Simulation summary

- monoclinic MnCuP2O7 (C2, monoclinic): r2SCAN+U distance to the next valence band of its spin 0.47 eV